Simulation summary

compound & symmetry & case & functional & distance from tellurium to the furthest atom in its first coordination sphere [angstrom] & relative change in volume ΔV/V$_{0}$ [%] \\
\hline
GeSeTe & Immm, No. 71 & under 1.5 GPa & r2SCAN+D3(BJ) & 2.587 & -4.815 \\